- tetragonal Ni$_2$SeTe [P4mm]: PBE+D3(BJ) volume of the conventional unit cell 72.20 Å³, number of formula units Z 1, volume per atom 18.05 Å³
- orthorhombic Pt$_2$CoSi$_6$ [Immm]: DFT (r2SCAN) volume of the conventional unit cell 264.1 Å³, number of atoms in the cell 18, volume per atom 14.67 Å³
- Pd6Ni [C2/m]: hybrid DFT (HSE06) unit cell volume 205.6 Å³, number of formula units Z 2
- orthorhombic CaO$_2$ [Cmcm]: PET-MAD-S 1.6 (machine-learned potential) conventional cell volume 168.2 Å³, number of atoms in the cell 12